Calculated properties

a (101)-oriented tetragonal Ti2Cu3 surface (space group No. 129) (outermost layer a half-occupied layer of Cu, subsurface TiCu) was studied in r2SCAN, where its surface energy equals 2.38 J/m2.
triclinic BaLaZnNbO6 (space group No. 1) was studied in r2SCAN, where its centroid of the Ba-projected phonon DOS equals 120 cm-1, its centroid of the La-projected phonon DOS equals 111 cm-1, its centroid of the Zn-projected phonon DOS equals 165 cm-1, its centroid of the Nb-projected phonon DOS equals 255 cm-1 and its centroid of the O-projected phonon DOS equals 379 cm-1.
trigonal Mg7Ag2In (space group No. 156) was studied in r2SCAN, where its real part of the dielectric function at 633 nm equals -15 and its ε_2 at 633 nm equals 32.
a (100)-oriented tetragonal LaCoSi3 surface (space group No. 107) (spin polarisation off) was studied in r2SCAN, where its workfunction equals 3.85 eV.
Within r2SCAN, tetragonal MgP (space group No. 136) (at 300 kelvin) is found to have a 50% thermal conductivity accumulation frequency of 75 cm-1 and a 90% thermal conductivity accumulation frequency of 187 cm-1.
tetragonal Ba2Sb2Te (space group No. 139) was studied in r²SCAN+rVV10, where its absorption cross section per unit volume of a small sphere in water from 400 to 700 nm equals 28 μm²/μm³ and its absorption cross section per unit volume of a small sphere in water from 700 to 1350 nm equals 4.1 μm²/μm³.
Within r2SCAN, rhombohedral Gd2H4Se (space group No. 166) is found to have a NN Gd–H separation of 2.21 Å and a NN Gd–Se separation of 2.97 Å.
Within HSE06, MgAl2I8 (space group C2/m) is found to have a computed energy gap of 3.74 eV.
t-ZrO2 was studied in GW (G0W0 from r²SCAN), where its computed energy gap equals 5.74 eV. Experimentally, ZrO2 (P42/nmc) has a band gap of 5.8 eV (tetragonal).
tetragonal Co2WAl (space group No. 123) was studied in r2SCAN, where its C11 equals 329 GPa, its C12 equals 46.2 GPa, its C13 equals 148 GPa, its C33 equals 317 GPa, its C44 equals 182 GPa and its C66 equals 116 GPa.
Within the Boltzmann equation for a metal (on r²SCAN's electron-phonon coupling, with PBEsol's spin-orbit correction), rhombohedral Hf4N3 (space group No. 166) (spin-orbit: if heavy) is found to have a resistivity due to phonon scattering at 300 K, calculated with the r2SCAN functional and any correction for spin-orbit interaction of 35.96 uOhm cm, a lowest principal value of ρ_e-ph at 300 K from r2SCAN with any correction for spin-orbit interaction of 28.18 uOhm cm, a maximum-to-minimum directional resistivity ratio from r2SCAN with any spin-orbit coupling correction of 1.48, a conduction-electron mean free path at 300 K calculated with r2SCAN plus any correction for spin-orbit interaction of 4.6 nm, a τ_Drude(300 K) of 7.8 fs and a r2SCAN square-wire resistivity ρ (w = 8 nm, T = 300 K, any SOC correction included) of 44.5 uOhm cm.
orthorhombic La2Rh2Ir3B4 (space group No. 69) was studied in r2SCAN, where its density of states at the Fermi level with spin-orbit coupling equals 0.35 per eV per atom and its cohesive energy including spin-orbit coupling equals 6.46 eV atom⁻¹.
Ti on Nb's site in Sr2DyNbO6 (space group P21/c) was studied in HSE06 (remark: further charges may be stable; 4f levels left out), where its (+/-) thermodynamic transition level above the valence band edge equals 1.21 eV and its (+/-) thermodynamic transition level below the conduction band edge equals 3.66 eV.
Within r²SCAN+SOC, trigonal ordered Ba0.5Ca0.5AgP (space group No. 164) (remark: The undoped crystal's own electrons and holes change the coefficient by 10 μV/K or more up to 10¹⁹ per cm³ at 600 K and up to 10¹⁹ at 900 K, and the second set's often at heavier doping and lower temperature too. Those values hang on the gap, and on giving electrons and holes the same relaxation time. r2SCAN usually makes a gap too narrow. HSE06 gives these bands a gap of 0.55 eV) is found to have a S_a (undoped, 300 K) of 284 uV/K, a S_a (undoped, 600 K) of 154 uV/K, a S_a (undoped, 900 K) of 109 uV/K, a c-axis Seebeck coefficient α_c (undoped, T = 300 K) of -107 uV/K, a c-axis Seebeck coefficient α_c (undoped, T = 600 K) of -52 uV/K and a c-axis Seebeck coefficient α_c (undoped, T = 900 K) of -50 uV/K.
Within r²SCAN+rVV10, a random solid solution of Pb0.733Cr0.267Te (space group No. 225) is found to have a cell volume per atom of 31.4 Å^3/atom.
Within r²SCAN+rVV10, rhombohedral ordered BaSe0.5S0.5 (space group No. 166) (at 600 kelvin) is found to have a heat-carrier mean free path (median) of 16 nm, a v_median of heat-carrying phonons of 1.9 km s⁻¹ and a median relaxation time τ of the heat carriers of 8.2 ps.
Within r²SCAN+rVV10, orthorhombic Na3GaBr4 (space group No. 65) is found to have a formation energy from the elements of -1.45 eV atom⁻¹.
Sr2Sn (space group Fm-3m) was studied in HSE06, where its computed smallest direct band-gap energy E_g,dir equals 0.91 eV, its computed band gap with SOC equals 0.83 eV and its computed smallest same-k valence-to-conduction gap with SOC equals 0.83 eV.
Within r2SCAN, orthorhombic AuSn (space group No. 62) is found to have a C44 of 22.1 GPa, a C55 of 17.6 GPa and a C66 of 25.8 GPa.
Ni3O(OH)4 (space group Pnma) was studied in r²SCAN+U, where its cell volume per atom equals 9.2 Å^3/atom.
Within HISS, triclinic Si4S7O (space group No. 1) (keeping the Ge4S7O lattice) is found to have a computed lowest direct bandgap of 4.635 eV.
Within PBEsol, LuCuSe2 (space group Pnma) (on the lattice of ScCuSe2) is found to have a computed lowest direct bandgap of 1.046 eV.
Within r²SCAN+rVV10 with HSE06 band edges, P21/m ZrTe3(001) on Pnma SrGd2O4(001) (remark: this method failed a lab check: a barrier's change between two metals on one substrate; 4f levels left out) is found to have an electron Schottky barrier of 2.70 eV and a hole Schottky barrier of 2.38 eV.
Within r2SCAN, monoclinic Hf2Nb2C3 (space group No. 12) is found to have an elastic shear modulus of 146 GPa and an elastic modulus of 357 GPa.